Simulation summary

- Ti4SiN3 in P63/mmc: r2SCAN with the coupling to phonons electronic specific heat coefficient γ calculated with r2SCAN 12.99 mJ/(mol K²)
- W3CoB3 in Cmcm: r2SCAN with the coupling to phonons electronic specific heat coefficient γ calculated with r2SCAN 8.72 mJ/(mol K²)
- Li4ON2 in Imm2: r2SCAN with the coupling to phonons electronic specific heat coefficient γ calculated with r2SCAN 1.54 mJ/(mol K²)
- Ru3AlSi2 in Pmma: r2SCAN with the coupling to phonons electronic specific heat coefficient γ calculated with r2SCAN 2.64 mJ/(mol K²)
- YTa2Al4 in I4/mmm: r2SCAN with the coupling to phonons electronic specific heat coefficient γ calculated with r2SCAN 7.90 mJ/(mol K²)
- Ti2ZnN MAX phase: r2SCAN with the coupling to phonons electronic specific heat coefficient γ calculated with r2SCAN 6.34 mJ/(mol K²)
- LaBi2 in C2/m: r2SCAN with the coupling to phonons electronic specific heat coefficient γ calculated with r2SCAN 4.06 mJ/(mol K²)
- Nb3Te2 in I4/mmm: r2SCAN with the coupling to phonons electronic specific heat coefficient γ calculated with r2SCAN 8.58 mJ/(mol K²)
- SrPrIr4 in F-43m: r2SCAN with the coupling to phonons electronic specific heat coefficient γ calculated with r2SCAN 54.44 mJ/(mol K²)
- ZrRhSn in F-43m: r2SCAN with the coupling to phonons electronic specific heat coefficient γ calculated with r2SCAN 24.74 mJ/(mol K²)